First-principles data

Calculations on Ti3CuO [Cmcm] with r²SCAN yield a r2SCAN Fermi-surface spread of the superconducting gap Δ_k, including any spin-orbit correction of 56 %, a defect-free London length λ_L calculated with r2SCAN, including the spin-orbit correction if any of 87 nm, a ξ_0 (clean limit, r2SCAN + any SOC correction) of 85 nm, a r2SCAN λ⟨ω²⟩ with spin-orbit correction where applied of 327 meV² and an ω_log (r2SCAN, with any SOC correction) of 16.8 meV. With r²SCAN, we obtain for Zr3Al3C [Fd-3m] a r2SCAN Fermi-surface spread of the superconducting gap Δ_k, including any spin-orbit correction of 29 %, a defect-free London length λ_L calculated with r2SCAN, including the spin-orbit correction if any of 118 nm, a coherence length ξ of the defect-free superconductor of 29 nm, a r2SCAN λ⟨ω²⟩ with spin-orbit correction where applied of 513 meV² and an ω_log (r2SCAN, with any SOC correction) of 21.5 meV.